First-principles data

Compound & Symmetry & System & Functional & Result \\
\hline
HfRhAs & - & (10-10)-oriented film, about 11 Å thick (on the ordered crystal's own axes), with Zr for the outermost Hf & PBEsol+DMFT & electronic heat capacity coefficient γ 3.987 mJ/(mol K²) \\
La2Zn5Al & Cmcm & - & r²SCAN & energy above hull 23 meV/atom; cohesive energy 2.75 eV/atom; states at Fermi level 0.54 per eV per atom; unenhanced Sommerfeld coefficient 10.16 mJ/(mol K²); density 6.25 g/cm³ \\
NbW3 & Immm & - & r²SCAN & energy above hull 11 meV/atom; cohesive energy 7.64 eV/atom; states at Fermi level 0.38 per eV per atom; unenhanced Sommerfeld coefficient 3.56 mJ/(mol K²); density 16.38 g/cm³; formation energy with spin-orbit coupling -0.042 eV/atom \\
BaSn2S3 & P21/m & - & r2SCAN+rVV10 & isochoric heat capacity (50 K) 58.2 J/(mol K); isochoric heat capacity (100 K) 102.6 J/(mol K); isochoric heat capacity (200 K) 133.2 J/(mol K); isochoric heat capacity (298 K) 141.6 J/(mol K); isochoric heat capacity (600 K) 147.6 J/(mol K); isochoric heat capacity (1000 K) 148.8 J/(mol K) \\